Crystal	Symmetry	Case	Theory	Result
tetragonal Ni$_3$P(100) deposited on orthorhombic Rh$_2$S$_3$(100)	-	-	r2SCAN+rVV10	shortest distance across the interface 2.11 Å; interface dipole Δ -0.27 eV
Mg2B	P-3m1	interstitial H	r2SCAN meta-GGA	interstitial hydrogen binding energy -0.14 eV; effective volume of one added hydrogen atom 2.4 Å^3; ΔM$_{tot}$ of the cell on adding one H atom 0.00 μB